Computed values

MgCu<sub>2</sub>Te<sub>3</sub> (space group P2<sub>1</sub>/m) by r²SCAN+rVV10 → CIELAB lightness L* 71, CIELAB a* -1, CIE b* 17, CIELAB chroma 17
In<sub>5</sub>Se<sub>6</sub> (space group C2/m) by r²SCAN+rVV10 → C<sub>44</sub> 29.9 GPa, C<sub>55</sub> 28.1 GPa, C<sub>66</sub> 27.7 GPa, C<sub>15</sub> -5.4 GPa, C<sub>25</sub> 5.4 GPa, C<sub>35</sub> 1.6 GPa